compound & space group & case & theory & remark & result \\
\hline
CaMgAgY & No. 216 & ε_[110] = +3.6%, uniaxial & rMS-RPBEl & - & density of states within about 0.2 eV of the Fermi energy 0.799 states/eV per atom; mean carrier speed at the Fermi energy 4.274 10⁵ m/s; strain energy 6.038 meV atom⁻¹; uniaxial stress (tension positive) 1.982 GPa \\
Nb$_{2}$V$_{2}$C$_{3}$ & No. 12 & - & SCAN+rVV10 & - & density of states within about 0.2 eV of the Fermi energy 0.493 states/eV per atom \\
Ge3SiC2 & Imm2 & at 5 GPa & LAK & - & density of states within about 0.2 eV of the Fermi energy 0.212 states/eV per atom \\
CdPd$_{5}$AlGa & No. 107 & - & r²SCAN & - & density of states within about 0.2 eV of the Fermi energy 0.332 states/eV per atom \\
WIrCu & No. 129 & - & HISS+SOC & - & density of states within about 0.2 eV of the Fermi energy 0.509 states/eV per atom \\
hexagonal Pd$_{2}$Ge & - & biaxially strained by +3% in the (0001) plane & HISS & - & density of states within about 0.2 eV of the Fermi energy 0.179 states/eV per atom; strain energy 9.122 meV atom⁻¹; half-trace of the in-plane stress tensor (compression negative) 2.807 GPa \\
Zr$_{2}$Co$_{2}$Sn & No. 65 & - & r2SCAN+rVV10 & - & density of states within about 0.2 eV of the Fermi energy 0.754 states/eV per atom \\
MgHfZrAg(1 1 0) & No. 99 & 4.5 Å thick & PBEsol & - & density of states within about 0.2 eV of the Fermi energy 0.757 states/eV per atom \\
Ti$_{2}$Al$_{3}$(1 0 0) & No. 139 & 4.2 Å thick & r²SCAN & - & density of states within about 0.2 eV of the Fermi energy 0.958 states/eV per atom \\
Sr2Ca3Pt2 & C2/m & - & optB86b-vdW & - & density of states within about 0.2 eV of the Fermi energy 0.421 states/eV per atom \\
MnNi$_{7}$ & No. 225 & at p = 4 GPa & OFR2 & - & density of states within about 0.2 eV of the Fermi energy 1.035 states/eV per atom; spin polarization around the Fermi energy -60.44 %; highest spin magnetic moment among all atomic sites 3.316 μ_B \\
VWZn & P3m1 & -1% biaxial strain in the (11-20) plane & BEEF-vdW & - & density of states within about 0.2 eV of the Fermi energy 0.775 states/eV per atom; mean carrier speed at the Fermi energy 2.953 10⁵ m/s; strain energy 3.435 meV atom⁻¹; half-trace of the in-plane stress tensor (compression negative) -3.868 GPa \\
B4N2PAs & Cm & - & r²SCAN & - & density of states within about 0.2 eV of the Fermi energy 0.131 states/eV per atom \\
La$_{2}$AlSi & No. 26 & - & r²SCAN & - & density of states within about 0.2 eV of the Fermi energy 0.920 states/eV per atom \\
chromium monogermanide (CrGe) & - & slab model of the (10$\bar{1}$0) surface, about 12 Å thick, with lead in place of the outermost germanium & r²SCAN & doubtful & density of states within about 0.2 eV of the Fermi energy 0.683 states/eV per atom; spin polarization around the Fermi energy 19.93 %; highest spin magnetic moment among all atomic sites 2.900 μ_B \\
Cu$_{2}$ZnGeSe$_{2}$Te$_{2}$ & No. 42 & in the Cu$_{2}$CdGeSe$_{2}$Te$_{2}$ lattice & PBEsol & - & density of states within about 0.2 eV of the Fermi energy 0.137 states/eV per atom \\
Sc$_{2}$NbAs$_{3}$ & No. 139 & - & LDA (VWN) & - & density of states within about 0.2 eV of the Fermi energy 0.586 states/eV per atom \\
MgScTiCSn & No. 47 & - & LDA & - & density of states within about 0.2 eV of the Fermi energy 0.570 states/eV per atom \\
Ba3SrAu2O & C2/m & +1% uniaxial strain along [010] & r²SCAN & - & density of states within about 0.2 eV of the Fermi energy 0.744 states/eV per atom; strain energy 0.185 meV atom⁻¹; uniaxial stress (tension positive) 0.311 GPa \\
Co$_{2}$Hf$_{3}$Ge$_{4}$(0 1 0) & No. 12 & 4.0 Å thick & r²SCAN & - & density of states within about 0.2 eV of the Fermi energy 0.650 states/eV per atom \\
TiNi & P4/nmm & - & r2SCAN+rVV10 & - & density of states within about 0.2 eV of the Fermi energy 1.198 states/eV per atom; mean carrier speed at the Fermi energy 2.009 10⁵ m/s \\
Hf$_{2}$VS$_{6}$ & No. 148 & two-dimensional crystal, 1 monolayer & r2SCAN+rVV10 & - & density of states within about 0.2 eV of the Fermi energy 0.333 states/eV per atom; spin polarization around the Fermi energy 97.07 %; highest spin magnetic moment among all atomic sites 1.180 μ_B \\
YScPdAg & Amm2 & - & HSE06 & - & density of states within about 0.2 eV of the Fermi energy 0.547 states/eV per atom; mean carrier speed at the Fermi energy 4.605 10⁵ m/s \\
TaCu$_{3}$ & No. 194 & - & SG4 & - & density of states within about 0.2 eV of the Fermi energy 0.803 states/eV per atom \\